First-principles data

YbAuAl (space group Pnma) was studied in r2SCAN, where its width of the hyperbolic frequency range equals 0.00 eV and its ⟨ε_2^inter⟩ (800–2500 nm) equals 45.